Within GGA-PBEsol, MgHgZnCdS4 in Pm (remark: doubtful: it relaxed to a cell whose proportions differ from the given one's by over 8%) is found to have a unit cell volume of 365.8 Å³ and a number of formula units Z of 2. Within PBEsol+SOC, α-LiH2N in I-4 is found to have a unit-cell volume (32 atoms) of 246.5 Å³ and a volume per atom of 7.702 Å³. Within optB88-vdW, ZrS in P4/nmm is found to have a unit cell volume (4 atoms) of 72.65 Å³. CrF2 in P21/c was studied in r2SCANh, where its cell volume V equals 77.82 Å³ and its number of atoms in the cell equals 6. SrLa3SbSe4 in P4/mmm was studied in r²SCAN, where its cell volume equals 289.1 Å³ and its number of atoms in the cell equals 9. Ba3Bi2 in P-3m1 was studied in rev-vdW-DF2, where its unit-cell volume (Z = 1) equals 240.3 Å³. Within GGA-PBEsol, Ca3GeSe4 in P4/mmm is found to have a unit-cell volume (Z = 1) of 196.2 Å³ and a volume per atom of 24.53 Å³. Within r²SCAN, LiSiSe2 in P2/m is found to have a unit cell volume of 178.5 Å³ and a number of formula units Z of 2. Within GGA-PBE, LiBiS2 in P2/m is found to have a unit cell volume of 190.6 Å³, a number of formula units Z of 2 and a volume per atom of 23.82 Å³. CsLaSn in Pnma was studied in r²SCAN, where its unit cell volume (12 atoms) equals 510.8 Å³. Within r²SCAN, K3CrO4 in I-42m is found to have a volume of the unit cell of 292.8 Å³ and a number of formula units Z of 2. Ni2VO4F in P2_1/c was studied in r2SCAN+U, where its conventional cell volume (Z = 4) equals 405.8 Å³.